We ran r2SCAN on CrMoRh2 [I4/mmm] and found that its ε_1 at 633 nm is 6.8 and its imaginary part of the relative permittivity at 633 nm is 43.

When In2NiPd [Fm-3m] is calculated with r2SCAN, the ε_1 at 633 nm is 4.6 and the imaginary part of the relative permittivity at 633 nm is 13.

When GeRhZr4 [I422] is calculated with r2SCAN, the ε_1 at 633 nm is -8.4 and the imaginary part of the relative permittivity at 633 nm is 21.

When Y2Pt4Ga5 [Fmmm] is calculated with r2SCAN, the ε_1 at 633 nm is 0.08 and the imaginary part of the relative permittivity at 633 nm is 16.

When Ti2Zn [Cmcm] is calculated with r2SCAN, the ε_1 at 633 nm is 0.43 and the imaginary part of the relative permittivity at 633 nm is 24.

We ran r2SCAN on Sr2PtAgSn2 [Pmc21] and found that its ε_1 at 633 nm is 2.1 and its imaginary part of the relative permittivity at 633 nm is 10.

When Ag3Ca4Pt [Pm] is calculated with r2SCAN, the ε_1 at 633 nm is -7.2 and the imaginary part of the relative permittivity at 633 nm is 12.

We ran r2SCAN on IrNbTa14 [Cmmm] and found that its ε_1 at 633 nm is -3.3 and its imaginary part of the relative permittivity at 633 nm is 17.

When GaNi4Zn [C2/m] is calculated with r2SCAN, the ε_1 at 633 nm is -7.0 and the imaginary part of the relative permittivity at 633 nm is 14.

We ran r2SCAN on GaNi9Ti2 [P4/mmm] and found that its ε_1 at 633 nm is -8.7 and its imaginary part of the relative permittivity at 633 nm is 38.

We ran r2SCAN on Ho5Si3C [P63/mcm] and found that its ε_1 at 633 nm is 6.8 and its imaginary part of the relative permittivity at 633 nm is 13.

We ran r2SCAN on AuGaSb [P-1] and found that its ε_1 at 633 nm is -20 and its imaginary part of the relative permittivity at 633 nm is 30.

When LaNiSb3 [Pbcm] is calculated with r2SCAN, the ε_1 at 633 nm is -0.21 and the imaginary part of the relative permittivity at 633 nm is 17.

We ran r2SCAN on Rh5SnB2 [Immm] and found that its ε_1 at 633 nm is -2.6 and its imaginary part of the relative permittivity at 633 nm is 21.

We ran r2SCAN on Al2NiPt3 [Cmmm] and found that its ε_1 at 633 nm is 0.36 and its imaginary part of the relative permittivity at 633 nm is 31.

When AuNi2Pd3 [P4/mmm] is calculated with r2SCAN, the ε_1 at 633 nm is -12 and the imaginary part of the relative permittivity at 633 nm is 19.

We ran r2SCAN on BCo2SiY [I4mm] and found that its ε_1 at 633 nm is -0.04 and its imaginary part of the relative permittivity at 633 nm is 17.

We ran r2SCAN on Zr2Rh3Cd [P-3m1] and found that its ε_1 at 633 nm is 2.8 and its imaginary part of the relative permittivity at 633 nm is 17.

We ran r2SCAN on V2Ni5Ir2 [P-1] and found that its ε_1 at 633 nm is -0.96 and its imaginary part of the relative permittivity at 633 nm is 42.

When GaIrPdSnSr [P4/nmm] is calculated with r2SCAN, the ε_1 at 633 nm is -5.3 and the imaginary part of the relative permittivity at 633 nm is 16.

We ran r2SCAN on pyrite-type PtSb2 [Pa-3] and found that its ε_1 at 633 nm is 23 and its imaginary part of the relative permittivity at 633 nm is 31.

We ran r2SCAN+rVV10 on AgBiSe3 [Cmcm] and found that its ε_1 at 633 nm is 9.8 and its imaginary part of the relative permittivity at 633 nm is 12.

When Ag4Hf [I4/m] is calculated with r2SCAN, the ε_1 at 633 nm is -6.3 and the imaginary part of the relative permittivity at 633 nm is 23.

We ran r2SCAN on TiTaCrMn [F-43m] and found that its ε_1 at 633 nm is 16 and its imaginary part of the relative permittivity at 633 nm is 21.

We ran r2SCAN on Mo2NbV [Fm-3m] and found that its ε_1 at 633 nm is -0.19 and its imaginary part of the relative permittivity at 633 nm is 28.

When AlPPd5 [P4/mmm] is calculated with r2SCAN, the ε_1 at 633 nm is -3.2 and the imaginary part of the relative permittivity at 633 nm is 30.

We ran r2SCAN on CoFeP [P-62m] and found that its ε_1 at 633 nm is 9.1 and its imaginary part of the relative permittivity at 633 nm is 25.

We ran r2SCAN on CsCl-type TbZn and found that its ε_1 at 633 nm is 1.7 and its imaginary part of the relative permittivity at 633 nm is 20.

When Au4CaIn [Cmcm] is calculated with r2SCAN, the ε_1 at 633 nm is -17 and the imaginary part of the relative permittivity at 633 nm is 15.

When NbTiZr [C2/m] is calculated with r2SCAN, the ε_1 at 633 nm is -4.8 and the imaginary part of the relative permittivity at 633 nm is 24.

We ran r2SCAN on RuSc6Zn5 [Cmmm] and found that its ε_1 at 633 nm is 3.5 and its imaginary part of the relative permittivity at 633 nm is 17.

We ran r2SCAN on AlRu2Sn [P4/mmm] and found that its ε_1 at 633 nm is 9.1 and its imaginary part of the relative permittivity at 633 nm is 11.